compound, space group, theory, dense L/S contrast of the mask [%], two-pitch best-focus delta of the mask [nm]
LaSbO, "P21/m, #11", "Meep, on r2SCAN", 96.9, 7.3
Gd3Pd4Si4, "Immm, #71", "Meep, on r2SCAN", 95.1, 7.2
LaPd2Si, "Cmcm, #63", "Meep, on r2SCAN", 95.3, 8.8
Co3PtBe4, "P4/mmm, #123", "Meep, on r2SCAN", 97.0, 6.5
MnNi4Al2Ge, R-3m, "Meep, on r2SCAN", 94.9, 6.2